When In4Al3P6Sb (space group R3m) is calculated with vdW-DF2, the unit cell volume (hexagonal axes) is 1128 Å³, the number of atoms in the cell is 42 and the volume per atom is 26.86 Å³.
When half-Heusler TiPtSn is calculated with PET-OMAD-S (machine-learned potential), the volume of the unit cell (Z = 4) is 232.9 Å³ and the volume per atom is 19.41 Å³.